r2SCAN gives Mn2Co4Zn3 (space group P-3m1) a states at the Fermi level per eV per atom of its element (Mn 3d) of 0.43, a states at the Fermi level per eV per atom of its element (Co 3d) of 1.29 and a states at the Fermi level per eV per atom of its element (Zn 3d) of 0.034.
r2SCAN predicts that K2HgZn3F12 (space group C2/m) has a states at the Fermi level per eV per atom of its element (Hg 5d) of 0.27, a states at the Fermi level per eV per atom of its element (Zn 3d) of 0.41 and a states at the Fermi level per eV per atom of its element (F 2p) of 0.24.
r²SCAN+rVV10 gives AlTa3Te6 (space group Pnma) a states at the Fermi level per eV per atom of its element (Al 3p) of 0.096, a states at the Fermi level per eV per atom of its element (Ta 5d) of 1.12, a states at the Fermi level per eV per atom of its element (Te 5s) of 0.009 and a states at the Fermi level per eV per atom of its element (Te 5p) of 0.19.
r2SCAN predicts that tetragonal Mn2NiGa (space group I-4m2) has a states at the Fermi level per eV per atom of its element (Mn 3d) of 0.58, a states at the Fermi level per eV per atom of its element (Ni 3d) of 0.80, a states at the Fermi level per eV per atom of its element (Ga 4s) of 0.031 and a states at the Fermi level per eV per atom of its element (Ga 4p) of 0.35.